DFT results

| Formula | Space group | System | Method | Result |
|---|---|---|---|---|
| Sn0.128Mo0.872S2 | R3m | random-alloy phase | r²SCAN+rVV10 | formation energy from the elements -0.8 eV atom⁻¹ |
| L11 PtCu | R-3m | - | DFT (r2SCAN) | L* (CIELAB colour) 84; color coordinate a* 0.00; b* coordinate in CIELAB colour space 4; CIELAB chroma C* 4 |